Simulation summary

Formula, Symmetry, System, Method, Result
Ca₅Au₂, "C2/c, #15", -2.4% [010] uniaxial strain, DFT (r2SCAN), DOS within ~0.4 eV of EF 0.788 states/eV per atom; total energy per atom referenced to zero strain 1.756 meV atom⁻¹; uniaxial stress σ (positive in tension) -0.685 GPa
CuInHfO₄, "Pmc2₁, #26", "Ti incorporated on the Hf sublattice, 1-in-4 replacement", hybrid DFT (HSE06), DOS within ~0.4 eV of EF 0.060 states/eV per atom; spin polarisation in the vicinity of the Fermi level -55.03 %; cell spin magnetic moment 0.389 μ_B; highest spin magnetic moment among all atomic sites 0.160 μ_B